First-principles data

C1 Pb1 Si1 (space group Imm2, orthorhombic)
functional: PET-OMat-S (machine-learned potential)
ΔEf: 0.94 eV/atom

TlCoTiS3 (thallium cobalt titanium sulfide) (space group P2_1/m, monoclinic)
functional: r2SCAN meta-GGA
ΔEf: -1.00 eV/atom